When ordered Mg0.25Zn0.25Hg0.5S [I-42m] is calculated with PET-OMAD-S (machine-learned potential), the lowest zone-centre optic mode frequency (negative when imaginary) is 33.03 cm-1.
Experiment gives unstrained CaNb2O6 (fersmite, Pbcn) a refractive index of 2.1 (single crystal, middle principal value). We ran DFT-PBEsol on CaNb2O6 [C2/m] (-0.5% (001) biaxial strain) and found that its lowest zone-centre optic mode frequency (negative when imaginary) is 141.2 cm-1, its average high-frequency dielectric constant is 4.292 and its mean long-wavelength refractive index is 2.072.